Calculated properties

Cs15AgPd8I16Cl32 (Cm)
functional: r2SCAN, harmonic
lowest zone-center optical phonon frequency from r2SCAN (imaginary modes shown as negative): 17 cm⁻¹
r2SCAN wavenumber of the highest optical mode at Γ excluding the non-analytical term: 337 cm⁻¹
most negative vibrational frequency with the r2SCAN meta-GGA (0 if all frequencies are real): 0 cm⁻¹
ω_max (r2SCAN): 341 cm⁻¹
first moment of the normalized r2SCAN phonon density of states: 114 cm⁻¹
r2SCAN ratio of the top to the bottom of the first phonon gap (1 if gapless): 1.11

Zn2InAsN4 (I-42m)
functional: r2SCAN, harmonic
lowest zone-center optical phonon frequency from r2SCAN (imaginary modes shown as negative): 145 cm⁻¹
r2SCAN wavenumber of the highest optical mode at Γ excluding the non-analytical term: 738 cm⁻¹
r2SCAN minimum phonon frequency ω_min over cell-doubling modes (< 0 if imaginary): 90 cm⁻¹
most negative vibrational frequency with the r2SCAN meta-GGA (0 if all frequencies are real): 0 cm⁻¹
ω_max (r2SCAN): 763 cm⁻¹
first moment of the normalized r2SCAN phonon density of states: 384 cm⁻¹

LuNi4P2 (P42/mnm)
functional: r2SCAN, harmonic
lowest zone-center optical phonon frequency from r2SCAN (imaginary modes shown as negative): 98 cm⁻¹
r2SCAN wavenumber of the highest optical mode at Γ excluding the non-analytical term: 373 cm⁻¹
r2SCAN minimum phonon frequency ω_min over cell-doubling modes (< 0 if imaginary): 72 cm⁻¹
most negative vibrational frequency with the r2SCAN meta-GGA (0 if all frequencies are real): 0 cm⁻¹
ω_max (r2SCAN): 397 cm⁻¹
first moment of the normalized r2SCAN phonon density of states: 218 cm⁻¹

Y2TeO6 (P42/mnm)
functional: r2SCAN, harmonic
lowest zone-center optical phonon frequency from r2SCAN (imaginary modes shown as negative): 73 cm⁻¹
r2SCAN wavenumber of the highest optical mode at Γ excluding the non-analytical term: 759 cm⁻¹
r2SCAN minimum phonon frequency ω_min over cell-doubling modes (< 0 if imaginary): -27 cm⁻¹
most negative vibrational frequency with the r2SCAN meta-GGA (0 if all frequencies are real): -27 cm⁻¹
ω_max (r2SCAN): 759 cm⁻¹

HfTaN (P3m1)
functional: r2SCAN, harmonic
lowest zone-center optical phonon frequency from r2SCAN (imaginary modes shown as negative): 109 cm⁻¹
r2SCAN wavenumber of the highest optical mode at Γ excluding the non-analytical term: 530 cm⁻¹
r2SCAN minimum phonon frequency ω_min over cell-doubling modes (< 0 if imaginary): 75 cm⁻¹
most negative vibrational frequency with the r2SCAN meta-GGA (0 if all frequencies are real): 0 cm⁻¹
ω_max (r2SCAN): 563 cm⁻¹
first moment of the normalized r2SCAN phonon density of states: 273 cm⁻¹